DFT results

ZrVS₄ (C2/m)
functional: r2SCAN+rVV10
formation energy: -1.34 eV per atom

TiCo₂PtSi₄ (Pm)
functional: WC
remark: doubtful: it includes the strain energy of another functional's geometry
formation energy: -0.48 eV per atom

Hf₃Mn₂Co₂ (C2/m)
functional: r²SCAN
remark: doubtful: it includes the strain energy of another functional's geometry
formation energy: -0.02 eV per atom

Ba₂ZnAu (P3m1)
functional: r²SCAN
formation energy: -0.34 eV per atom

MgCo₂Ti₉I₆ (Pmm2)
functional: r²SCAN
formation energy: -0.53 eV per atom

Sr₂CrO₃Cl (P4/nmm)
functional: r2SCAN+U
formation energy: -2.84 eV per atom

Hf₂Mn₃Ir (R3̄m)
functional: r²SCAN
formation energy: -0.49 eV per atom

Sc₂Ir₂B (P2/m)
functional: r²SCAN
formation energy: -0.93 eV per atom